{"compound": "PdTa2Se2S4", "space_group": "C2/m", "system": "temperature: 600 K", "method": "r2SCAN+rVV10", "median speed of heat-carrying phonons along the highest-κ direction [km/s]": 2.8, "median relaxation time of heat-carrying phonons along the highest-κ direction [ps]": 13}
{"compound": "YCa2Se3", "space_group": "Immm", "method": "r2SCAN+rVV10", "unscreened Drude ħω_p [eV]": 3.81, "unscreened plasma energy (minimum over polarisation directions) [eV]": 3.45, "lowest-energy plasmon [eV]": 1.73, "transparency window width above the plasmon energy [eV]": 1.61, "absorptance averaged over the solar spectrum in the opaque limit [%]": 62, "daylight transmittance of a 10 nm film [%]": 93}
{"compound": "C30H40N2O2S4", "space_group": "P-1", "method": "r2SCAN+rVV10", "volume per atom [Å³ per atom]": 8.9}
{"compound": "ZnCuAgSiTe4", "space_group": "I-4", "system": "Al substitutional on Si, in the growth regime where the defect forms most readily", "method": "r2SCAN+rVV10 with HSE06 band edges", "formation energy for EF in the middle of the band gap [eV]": 0.01}